Calculations on AlCu (space group P-6m2, hexagonal) with r²SCAN yield an electrons per atom (filled shells, Cu 3d) of 9.7, a band centre from the Fermi level (filled shells, Cu 3d) of -4.13 eV, an electrons per atom (filled shells, Al 3p) of 2.5 and a band centre from the Fermi level (filled shells, Al 3p) of -4.77 eV. Calculations on Pu2AcCs3Se6 (space group C2/m, monoclinic) with r2SCAN+rVV10 yield an electrons per atom (filled shells, Pu 5f) of 5.3, a band centre from the valence band top (filled shells, Pu 5f) of -0.60 eV, an electrons per atom (filled shells, Se 4p) of 4.8 and a band centre from the valence band top (filled shells, Se 4p) of -2.15 eV. Calculations on Bi2ZnCs4 (space group C222_1, orthorhombic) with r2SCAN+rVV10 yield an electrons per atom (filled shells, Cs 5p) of 6.0, a band centre from the valence band top (filled shells, Cs 5p) of -9.90 eV, an electrons per atom (filled shells, Zn 3d) of 10, a band centre from the valence band top (filled shells, Zn 3d) of -7.03 eV, an electrons per atom (filled shells, Bi 6s) of 1.8 and a band centre from the valence band top (filled shells, Bi 6s) of -9.84 eV. With r2SCAN+rVV10, we obtain for ZrZnBa2Se5 (space group Cmc2_1, orthorhombic) an electrons per atom (filled shells, Ba 5p) of 6.0, a band centre from the valence band top (filled shells, Ba 5p) of -12.32 eV, an electrons per atom (filled shells, Zn 3d) of 10, a band centre from the valence band top (filled shells, Zn 3d) of -6.29 eV, an electrons per atom (filled shells, Zr 4d) of 2.6 and an electrons per atom (filled shells, Se 4p) of 5.1. With r2SCAN+U+rVV10, we obtain for CuRb2I2Cl2 (space group Cmce, orthorhombic) an electrons per atom (filled shells, Cl 3p) of 5.6 and a band centre from the valence band top (filled shells, Cl 3p) of -2.33 eV. With r²SCAN, we obtain for CrLa3N5 (space group I4/mcm, tetragonal) an electrons per atom (filled shells, La 5d) of 1.4, a band centre from the valence band top (filled shells, La 5d) of -2.78 eV, an electrons per atom (filled shells, La 4f) of 0.2, a band centre from the valence band top (filled shells, La 4f) of -1.70 eV, an electrons per atom (filled shells, Cr 3d) of 4.1 and a band centre from the valence band top (filled shells, Cr 3d) of -4.19 eV. Calculations on CaMgZnGa2 (space group I-4m2) with r²SCAN yield an electrons per atom (filled shells, Zn 3d) of 10, a band centre from the Fermi level (filled shells, Zn 3d) of -7.21 eV, an electrons per atom (filled shells, Ga 4s) of 1.4, a band centre from the Fermi level (filled shells, Ga 4s) of -6.36 eV, an electrons per atom (filled shells, Ga 4p) of 3.3 and a band centre from the Fermi level (filled shells, Ga 4p) of -2.12 eV. With r²SCAN, we obtain for La3Pt8Ga (space group R3m) an electrons per atom (filled shells, La 5d) of 2.1, a band centre from the Fermi level (filled shells, La 5d) of -3.48 eV, an electrons per atom (filled shells, La 4f) of 0.2, a band centre from the Fermi level (filled shells, La 4f) of -2.59 eV, an electrons per atom (filled shells, Pt 5d) of 8.9 and a band centre from the Fermi level (filled shells, Pt 5d) of -3.49 eV. Calculations on In5Ge (space group Cmmm, orthorhombic) with r²SCAN yield an electrons per atom (filled shells, Ge 4p) of 2.5 and a band centre from the Fermi level (filled shells, Ge 4p) of -2.92 eV. With r2SCAN+U, we obtain for TiHfAmSrO6 (space group F-43m, cubic) an electrons per atom (filled shells, Ti 3d) of 1.9, a band centre from the Fermi level (filled shells, Ti 3d) of -6.21 eV, an electrons per atom (filled shells, O 2p) of 5.0 and a band centre from the Fermi level (filled shells, O 2p) of -5.28 eV. Calculations on C11H4O3S2 (space group P2_1, monoclinic) with r2SCAN+rVV10 yield an electrons per atom (filled shells, C 2p) of 2.5, a band centre from the valence band top (filled shells, C 2p) of -5.46 eV, an electrons per atom (filled shells, H 1s) of 0.7, a band centre from the valence band top (filled shells, H 1s) of -6.43 eV, an electrons per atom (filled shells, O 2p) of 4.6 and a band centre from the valence band top (filled shells, O 2p) of -3.89 eV. Calculations on Cu3AsSe4 (space group Pmn21) with r²SCAN yield an electrons per atom (filled shells, Cu 3d) of 9.7, a band centre from the Fermi level (filled shells, Cu 3d) of -2.42 eV, an electrons per atom (filled shells, As 4s) of 1.7, a band centre from the Fermi level (filled shells, As 4s) of -12.64 eV, an electrons per atom (filled shells, As 4p) of 2.9 and an electrons per atom (filled shells, Se 4p) of 4.6. Calculations on ZrHfB3 (space group Cmcm, orthorhombic) with r²SCAN yield an electrons per atom (filled shells, Hf 5d) of 3.0, a band centre from the Fermi level (filled shells, Hf 5d) of -2.18 eV, an electrons per atom (filled shells, Zr 4d) of 2.9, a band centre from the Fermi level (filled shells, Zr 4d) of -3.24 eV, an electrons per atom (filled shells, B 2p) of 2.5 and a band centre from the Fermi level (filled shells, B 2p) of -3.98 eV. With r²SCAN, we obtain for In2PtSr8 (space group C2/m, monoclinic) an electrons per atom (filled shells, Pt 5d) of 9.5, a band centre from the Fermi level (filled shells, Pt 5d) of -2.70 eV, an electrons per atom (filled shells, In 5s) of 1.7, a band centre from the Fermi level (filled shells, In 5s) of -5.04 eV, an electrons per atom (filled shells, In 5p) of 3.7 and a band centre from the Fermi level (filled shells, In 5p) of -0.91 eV. With r²SCAN, we obtain for NpNa2CsO5 (space group Immm, orthorhombic) an electrons per atom (filled shells, O 2p) of 4.7 and a band centre from the valence band top (filled shells, O 2p) of -2.14 eV. With r2SCAN+U+rVV10, we obtain for MnKCsI4 (space group P2_1/m, monoclinic) an electrons per atom (filled shells, Cs 5p) of 6.0, a band centre from the valence band top (filled shells, Cs 5p) of -7.48 eV, an electrons per atom (filled shells, K 3p) of 6.0, a band centre from the valence band top (filled shells, K 3p) of -12.90 eV, an electrons per atom (filled shells, Mn 3d) of 5.3 and a band centre from the valence band top (filled shells, Mn 3d) of -3.46 eV.